Simulation summary

crystal  space group  method  D(EF) [per eV per atom]
monoclinic CrMnZn₂  #6  r2SCAN  0.40
orthorhombic Ca₂Pd₈As  #38  r2SCAN  0.50
orthorhombic LaNi₃In₆  #59  r2SCAN  0.42
rhombohedral Sc₇RhCl₁₂  #148  r2SCAN  0.18
cubic Th₇Pb  #225  r2SCAN  1.42
hexagonal BaAgBi  #187  r2SCAN+rVV10  0.025
hexagonal La₃CuGaSe₇  #173  r2SCAN+rVV10  0.47
tetragonal BaCu₂Bi₂  #129  r2SCAN+rVV10  0.31
hexagonal Zr₅Sb₃S  #193  r2SCAN  0.51
orthorhombic Y₂FeSi  #38  r2SCAN  0.17
monoclinic Rb₂MgU₂S₆  #12  r2SCAN+rVV10  0.20
tetragonal TaNi₉Al₂  #123  r2SCAN  0.46